Simulation summary

[DFT (r2SCAN)] spinel CuInSnS4 (space group Imma): ρ = 4.85 g/cc, energy relative to competing phases = -17 meV atom⁻¹, atomization energy per atom = 3.63 eV per atom; vs measured: CuInSnS4 (cubic, Fd-3m): density 4.86 g/cm³ (direct density measurement)
[DFT (r2SCAN)] V3Cr2Ga (space group P4/mmm): Ga quadrupolar coupling magnitude = 18.0 MHz, highest Ga NQR frequency = 9.00 MHz
[DFT (r2SCAN)] VFeCo (space group I4mm): vanadium 3d occupation number per atom = 4.0, centre of gravity of the occupied V 3d states with respect to the Fermi energy = -2.43 eV, iron 3d occupation number per atom = 6.7, centre of gravity of the occupied Fe 3d states with respect to the Fermi energy = -3.15 eV, cobalt 3d occupation number per atom = 7.7, centre of gravity of the occupied Co 3d states with respect to the Fermi energy = -3.07 eV
[DFT (r2SCAN)] PdGaF5 (space group Immm): molecular-field ordering temperature = 159 K, θ_CW = -192 K
[r2SCAN+U] BaFeNpO5 (space group C2/c): volume = 16.1 Å³/atom
[r2SCAN+rVV10] Au(111)–BaF2(111) interface (remark: this method failed a lab check: a work of adhesion's change between two substrates): interfacial cleavage energy = 0.45 J m⁻², work of adhesion (limited to the metal's work of cohesion) = 0.45 J m⁻², equilibrium contact angle = 129 degrees
[DFT (r2SCAN)] calcite-type ScBO3: Raman shift Δν̃ of the most intense peak = 392 cm^-1, percent area of the most intense Raman band = 46, absolute Raman efficiency of the dominant peak = 97 ×10⁻⁹ per cm per sr, total Raman scattering efficiency S = 210 ×10⁻⁹ per cm per sr, orientationally averaged clamped-ion permittivity = 3.63
[DFT (r2SCAN)] YZn11Si (space group C2/m): absorption cross section per unit volume of a small sphere in water from 400 to 700 nm = 7.5 μm²/μm³, absorption cross section per unit volume of a small sphere in water from 700 to 1350 nm = 2.8 μm²/μm³
[DFT (r2SCAN)] BaPd5Si2 (space group Immm): bare conduction-electron plasma energy E_p = 4.03 eV, smallest principal Drude plasma energy ħω_p = 3.32 eV, position of the lowest plasmon resonance = 19.14 eV, localised surface plasmon Q factor (−ε_1/ε_2) for 633 nm light = 0.12, percentage of solar radiation absorbed by an opaque slab = 43 %, luminous transmittance T_lum for a 10 nm thin film = 29 %
[hybrid DFT (HSE06)] Pb2CuO4 (space group I4/mmm): min. optical phonon freq. at Γ (imag. as negative) = -64.46 cm^-1
[r2SCAN+rVV10 with HSE06 band edges] Rb2SeI2Cl4 (space group I4/m), iodine vacancy, in equilibrium with the phases into which the crystal would decompose: energy of formation for net charge +1 with the electron chemical potential at the VBM = -0.11 eV, energy of formation for net charge 0 with the electron chemical potential at the VBM = 0.70 eV, energy of formation for net charge -1 with the electron chemical potential at the VBM = 2.23 eV
[LC-ωPBE] galena (PbS): calculated smallest valence-to-conduction band gap at the same k-point = 4.664 eV; vs measured: smallest direct gap 0.41 eV (rocksalt, 300 K)